Calculations on hexagonal Mo4Fe3 [P6/mmm, hexagonal] with r2SCAN yield a colour parameter L* of 84, a CIE a* of 0.00, a CIE 1976 b* coordinate of 2 and a metric chroma C*_ab of 2.
With r2SCAN+rVV10, we obtain for LiTl2RuCl6 [P-3m1] a ΔE_hull of 8 meV atom⁻¹, a cohesive energy of 3.36 eV atom⁻¹, a crystallographic density D_x of 5.10 g/cm³ and a formation energy per atom including spin-orbit coupling of -1.233 eV atom⁻¹.